r2SCAN gives F5 Ge1 Tl1 (No. 15) a shortest Ge–F distance of 1.76 angstrom and a shortest Tl–F distance of 2.82 angstrom.

r2SCAN predicts that C1 Hf1 N3 Ti3 (No. 221) has a bulk modulus B of 283 GPa.

r2SCAN gives Ti2Mn2RhIrAl2 (P-4m2) an E_f of -0.7 eV per atom.

SOGGA gives Pd substituting for Pb in rock-salt PbSe (Fm-3m) (1 in 16) (remark: doubtful: the moment doesn't fit the electron count, so bands are partly filled on this k-mesh) a total magnetization of the cell of 0.515 Bohr magnetons and a highest spin moment of any atom of 0.190 Bohr magnetons.

HSE06+D3(BJ) predicts that 1T-TiS2 (No. 164) (under +3.38% shear between [11-20] and [1-100]) has a lowest q = 0 optical phonon frequency ν_opt (minus sign if imaginary) of 140.6 1/cm.

r2SCAN predicts that Mg5Pd4Pt intermetallic (No. 123) has an unscreened plasma energy of the conduction electrons of 6.81 eV, a minimum principal-axis bare plasma energy ħω_p,min of 5.28 eV, a lowest volume plasmon energy E_p of 14.96 eV, a −ε_1/ε_2 at 633 nm of 0.97, a solar absorptance α_s (opaque) of 25 % and a fraction of daylight transmitted by a 10-nm-thick film of 38 %.

r2SCAN+rVV10 predicts that cesium silver gold arsenide (Cs4AgAuAs2) (No. 12) has a principal component of the electric field gradient at the arsenic site of -9.26 ×10²¹ V/m², a (V_xx − V_yy)/V_zz at the As site of 0.52, a magnitude of C_Q(As) of 69.6 MHz and a highest As NQR frequency of 36.3 MHz.

r2SCAN predicts that Bi1 C2 Y4 Zn1 (No. 187) has a normalized volume derivative of the magnetic moment, (V/M)(dM/dV) of 0.28 and a K of 77.1 GPa.

r2SCAN + spin-orbit coupling predicts that layered LiCrO2 has a m_L(Cr) with the spin axis along [0.18 0.37 1] of -0.024 Bohr magnetons and a m_L(Cr) with the spin axis along [0.50 1 −0.01] of -0.022 Bohr magnetons.

r2SCAN gives sodium silver zirconium sulfide (NaAg3ZrS4) (No. 215) a theoretical E_g^dir of 2.211 eV.

r2SCAN predicts that Ni3In4 intermetallic (No. 12) has a g(E_F) of 0.48 per eV per atom.

r2SCAN gives Ca2Ir2Sn intermetallic (No. 15) an average QTAIM charge of Ca of 1.38 e, an average QTAIM charge of Ir of -1.43 e and an average QTAIM charge of Sn of 0.09 e.